DFT results

Q: What does r²SCAN give for Y3CoAl3Si2 [P-62m]?
A: The volume of the unit cell (9 atoms) is 169.1 Å³.

Q: What does PET-OMAD-S+D3(BJ) (machine-learned potential) give for CdHg4S2Se3 [Imm2]?
A: The unit cell volume (20 atoms) is 527.5 Å³ and the volume per atom is 26.38 Å³.

Task: estimate the r²SCAN result for triclinic Sc₃Li₁₀TeBr₁₇ [P1, No. 1].
Answer: conventional cell volume (31 atoms) 773.1 Å³ and volume per atom 24.94 Å³

Q: What does GGA-PBE give for Hf3Ge2 [P63/mmc]?
A: The cell volume is 226.2 Å³ and the number of formula units Z is 2.

Task: estimate the r²SCAN result for orthorhombic GaInAg₂O₄ [Pnnm, No. 58].
Answer: unit cell volume 212.9 Å³ and number of formula units Z 2

Task: estimate the r²SCAN result for YAgHg2F8 [I422].
Answer: cell volume (24 atoms) 344.4 Å³

Q: What does GGA-PBE give for orthorhombic Sn₈NiCo [C222, No. 21]?
A: The cell volume V is 469.2 Å³ and the number of atoms in the cell is 20.

Q: What does GGA-PBEsol give for TaMnIrAl [F-43m]?
A: The cell volume V is 221.8 Å³ and the number of atoms in the cell is 16.

Q: What does GGA-PBE give for rhombohedral PtFe₃Y₂ [R-3m, No. 166]?
A: The cell volume (hexagonal axes) is 306.5 Å³ and the number of atoms in the cell is 18.

Q: What does r²SCAN give for orthorhombic CoBaF₄ [Cmc2₁, No. 36]?
A: The unit cell volume (Z = 4) is 355.9 Å³.

Q: What does r²SCAN+rVV10 give for BiSb2Br2 [C2/m]?
A: The volume of the conventional unit cell is 686.8 Å³, the number of formula units Z is 4 and the volume per atom is 34.34 Å³.

Task: estimate the r²SCAN result for chalcopyrite Ga₀.₅Al₀.₅N.
Answer: unit cell volume 174.5 Å³ and number of atoms in the cell 16